DFT results

HfSiO4 (space group I41/amd), B on Si's site next to Ti on Hf's site; PBE0 (remark: the host may rearrange around B_Si–Ti_Hf(+1)); binding energy (B_Si^{+} + Ti_Hf^{0} ⇌ (B_Si–Ti_Hf)^{+}, > 0 is attractive) 0.32 eV